DFT results

[DFT-r2SCAN] Hg3ZnSe4 in I-42m: unit cell volume = 441.9 Å³, number of formula units Z = 2
[DFT-r2SCAN] RuSe6Sn2 in P2_1/m, no. 11: unit cell volume = 460.8 Å³, number of atoms in the cell = 18, volume per atom = 25.60 Å³
[PET-OMAD-S+D3(BJ) (machine-learned potential)] Sn2S3Se in P3m1: unit cell volume = 261.2 Å³, number of formula units Z = 2
[EAM (force field)] CoNi3Ag4 in R3m: unit cell volume (hexagonal axes, Z = 3) = 346.5 Å³
[rVV10] Br6Ge2Pb in C2/m, no. 12: unit cell volume (18 atoms) = 577.3 Å³
[HISS] Hg3S2Te4Zn3 in P3m1, no. 156: unit cell volume (12 atoms) = 341.3 Å³
[r²SCAN+D3(BJ)+SOC] AuBr4Cl2Cs2Cu in I4/mmm, no. 139: unit cell volume (Z = 2) = 611.1 Å³
[DFT-r2SCAN] B2C2Sc in Pbam, no. 55: unit cell volume = 184.6 Å³, number of formula units Z = 4, volume per atom = 9.230 Å³
[PET-MAD-S 1.6+D3(BJ) (machine-learned potential)] 3R-MoSe2: unit cell volume (hexagonal axes) = 184.9 Å³, number of formula units Z = 3
[PET-OMat-S (machine-learned potential)] Al3P2As in P3m1: unit cell volume = 130.4 Å³, number of formula units Z = 1, volume per atom = 21.73 Å³
[r²SCAN+U] Cr3Ir4O14 in P4_2/mnm, no. 136: unit cell volume = 430.9 Å³, number of formula units Z = 2
[r²SCAN+rVV10] CH4O2N2 in P2_12_12_1, no. 19: unit cell volume (Z = 4) = 285.5 Å³
[DFT-PBE] BaHf3O9Sr2 in P-3m1, no. 164: unit cell volume = 217.4 Å³, number of formula units Z = 1, volume per atom = 14.50 Å³
[vdW-DF2] dimorphite (As4S3) in Pnma, no. 62: unit cell volume (Z = 4) = 864.1 Å³
[r²SCAN+rVV10] As4MgSiSnZn in I-4, no. 82: unit cell volume (16 atoms) = 386.6 Å³, volume per atom = 24.16 Å³
[DFT-PBEsol] NW in P6_3/mmc, no. 194: unit cell volume (8 atoms) = 80.16 Å³
[PET-OMAD-S+D3(BJ) (machine-learned potential)] Al2Au2STe3 in P1, no. 1: unit cell volume (8 atoms) = 193.8 Å³
[PET-OMat-S (machine-learned potential)] Pd2Zn in Pnma: unit cell volume (Z = 4) = 177.8 Å³
[rigid-ion Morse (force field)] GeO2 in P6_3/mmc, no. 194: unit cell volume = 249.6 Å³, number of atoms in the cell = 12
[DFT-r2SCAN] Ni3S3Tl in P6_3/m, no. 176: unit cell volume (14 atoms) = 259.8 Å³
[DFT-r2SCAN] Mo3N6Zr in P6_3/mcm, no. 193: unit cell volume (20 atoms) = 235.8 Å³
[DFT-r2SCAN] B8Si2Y5 in P4/mbm, no. 127: unit cell volume (Z = 2) = 425.4 Å³, volume per atom = 14.18 Å³
[DFT-PBEsol] ilmenite-type LiO3Ta in R-3, no. 148: unit cell volume (hexagonal axes) = 334.0 Å³, number of formula units Z = 6, volume per atom = 11.13 Å³
[r²SCAN+D3(BJ)-ATM] HfN6Y5 in C2/m, no. 12: unit cell volume (24 atoms) = 333.6 Å³